| Crystal | Symmetry | Case | Theory | Remark | Result |
|---|---|---|---|---|---|
| LiGeAs | R$\bar{3}$m | on the lattice of LiSnAs | rVV10 | - | frequency of the lowest Γ-point optical mode (negative values denote imaginary frequencies) 35.60 cm^-1 |
| MgScAlO4 | R3m | - | DFT (r2SCAN) | - | electron DOS effective mass 9.9 m₀; CB effective density of states at 300 K 7.8e+20 cm^-3; energy separation between the two lowest conduction bands 0.31 eV; effective mass of holes 2.7 m₀; hole DOS mass m$_{dh}$ 11 m₀; effective density of states in the valence band at 300 K 9.2e+20 cm^-3 |
| TlMg(SO$_{4}$)$_{2}$ | R$\bar{3}$ | - | DFT (r2SCAN) | - | calculated band gap 0.1 eV |
| BaPbAs | P2$_{1}$/m | - | PET-MAD-S 1.6 (machine-learned potential) | without LO-TO splitting | highest-frequency Γ mode without LO–TO splitting 210 cm^-1 |
| monoclinic RbK₂Tl₃Br₆ | C2/m, no. 12 | - | r2SCAN+rVV10 | - | cell volume per atom 36 Å³ per atom |
| KCoIO$_{6}$ | P312 | - | DFT (r2SCAN) | - | magnitude of the Co spin magnetic moment with spin-orbit coupling 0.75 Bohr magnetons |
| rhombohedral AuCrS₂(101̄1) | R3̄m, no. 166 | top layer half a layer of Cr, then S, from the bulk band edges | hybrid DFT (HSE06) | - | conduction band minimum below the vacuum level 2.8 eV |
| Ca2CoWO6 | P21/c | - | hybrid DFT (HSE06) | - | largest unsigned sphere-projected magnetic moment among cobalt sites 2.63 Bohr magnetons |